Simulation summary

r2SCAN+rVV10 gives BeO₂H₂(001) with a NiBr₂(0001) overlayer an ideal work of separation (W_sep) of 0.195 J m⁻², a minimum interfacial distance of 2.68 Å and an interface dipole potential step ΔV of -0.0780 eV.